DFT results

We ran Stillinger-Weber (force field) on HgZn3S2Te2 (P3m1) (-1.5% biaxial strain in the (0001) plane, other dimensions held) and found that its strain energy per atom is 8.428 meV/atom and its mean in-plane stress (negative in compression) is -3.771 GPa.